DFT results

Crystal & Symmetry & Theory & ε′(633 nm) & Imaginary permittivity ε″ at 633 nm \\
\hline
CuGePd$_6$Sr$_2$ & C2/m & DFT-r2SCAN & -0.61 & 21 \\
HfRhZr & P4/nmm & DFT-r2SCAN & 3.4 & 28 \\
BaPdAgSn2 & I-4m2 & DFT-r2SCAN & -2.2 & 11 \\
AuCaSi$_2$ & P2$_1$/m & DFT-r2SCAN & 12 & 20 \\
MgRu$_4$Y$_5$ & P4/mmm & DFT-r2SCAN & -3.5 & 13 \\
Ni$_4$PtTi & P6/mmm & DFT-r2SCAN & 1.6 & 41 \\
BCePt$_2$ & P6$_2$22 & DFT-r2SCAN & 1.7 & 16 \\
Ca3ScPt4 & P4/mmm & DFT-r2SCAN & -14 & 12 \\
AuSb$_5$ & C2/m & r2SCAN+rVV10 & -36 & 18 \\
Fe$_4$ZnZr & F$\bar{4}$3m & DFT-r2SCAN & -0.32 & 21 \\
PdBe5 & F-43m & DFT-r2SCAN & 7.2 & 24 \\
OPdTi$_3$ & Cmcm & DFT-r2SCAN & -5.0 & 25 \\